Calculated properties

Cr2VO5 [Cm] by r2SCAN+U → unit-cell volume (16 atoms) 174.4 Å³
cubic Mn2CoIn [No. 216] by DFT-PBEsol (remark: not the ground state) → unit-cell volume 221.8 Å³, number of formula units Z 4
tetragonal RhAg4 [No. 87] by hybrid DFT (HSE06) → cell volume 167.1 Å³, number of atoms in the cell 10
cubic Li2TlPb [No. 225] by DFT-PBEsol → unit cell volume 334.2 Å³, number of formula units Z 4, volume per atom 20.89 Å³
rhombohedral Pt6HgSn [No. 166] by SevenNet-l3i5 (machine-learned potential) → conventional cell volume (hexagonal axes, Z = 3) 407.9 Å³
tetragonal Ni5GeBi [No. 139] by DFT (LDA) → unit-cell volume 347.2 Å³, number of atoms in the cell 28
monoclinic SnSi3Se8 [No. 5] by DFT (r2SCAN) → cell volume 673.3 Å³, number of formula units Z 2, volume per atom 28.05 Å³
IrTeBr [F-43m] by r2SCAN+D4 → unit cell volume (Z = 16) 1307 Å³, volume per atom 27.22 Å³
tetragonal TlAgS2 [No. 119] by DFT (r2SCAN) → volume of the conventional unit cell (Z = 2) 192.4 Å³, volume per atom 24.05 Å³
orthorhombic Al3AsPSb [No. 20] by DFT (r2SCAN) → cell volume 577.2 Å³, number of formula units Z 4
Rb2CaMgBr6 [Fm-3m] by r2SCAN+rVV10 → volume of the conventional unit cell (40 atoms) 1297 Å³
tetragonal Sc2YN3 [No. 139] by SevenNet-l3i5 (machine-learned potential) → volume of the unit cell (Z = 2) 152.8 Å³, volume per atom 12.73 Å³